First-principles data

At the r²SCAN+rVV10 level, a sheet of AlGeTe3 (space group Cmc21) (2 layers) shows a cleavage energy of 0.28 J/m2. At the rVV10 level, a 2D slab of Se8Sn2TaZr (space group P2/m) (2 layers thick) (remark: doubtful: the cells may differ in a second way, such as a distortion that only some of them made, so their differences needn't come from the stated change) shows a cleavage energy of 0.35 J/m2. According to SevenNet-0+D3(BJ) (machine-learned potential), a 2D slab of Br4MnPb (space group P2/m) (2 layers thick) has a cleavage energy of 0.20 J/m2. According to HSE06+D3, a 2D slab of BiS2Sb3Te4 (space group Pm) (1L nanosheet) has a cleavage energy of 0.23 J/m2. At the r²SCAN+D3(BJ)-ATM level, a 2D slab of Br6Li2Ru (space group P-31m) (2 layers thick) (remark: doubtful: the run may have ended in a false, metastable or unconverged electronic or spin state) shows a cleavage energy of 0.18 J/m2. According to rVV10, a 2D slab of CrISe (space group Pmmn) (2 layers thick) has a cleavage energy of 0.34 J/m2. At the HSE06+D3 level, a 2D slab of SSb2Te2 (space group P2/m) (2 layers thick) shows a cleavage energy of 0.25 J/m2. According to rVV10, a sheet of Hf3Ti2S2Se8 (space group C2/m) (2 layers) has a cleavage energy of 0.42 J/m2.